Simulation summary

The (100) facet of GaBaSbF (space group No. 129) (9.6 Å film) was studied in GGA-PBEsol, where its surface energy equals 0.38 J/m².
Within r2SCAN meta-GGA, the (110) facet of In7Pt3 (space group No. 229) (outermost layer a half layer of In, subsurface Pt) is found to have a surface energy of 0.96 J/m².